Calculated properties

## O12 Ru1 Tl2 W3 [C2/m, monoclinic]
r²SCAN results
hole effective mass at 15° from the c* axis: 5.5 m0
hole effective mass along the b axis: 9.3 m0
mh* (15° from a): 13 m0